Calculated properties

crystal  symmetry  method  layer strain when freed [%]  layer spacing in the crystal [Å]  shortest contact between layers [Å]
tetragonal OS2SnY  P4/nmm, no. 129  r2SCAN+rVV10  -0.4  14.01  3.41
rhombohedral ordered Cd0.75Zn0.25Br2  R-3m, no. 166  r2SCAN+rVV10  0.0  6.28  3.84
trigonal MgSnTe2  P3m1, no. 156  r2SCAN+rVV10  -0.5  7.69  3.49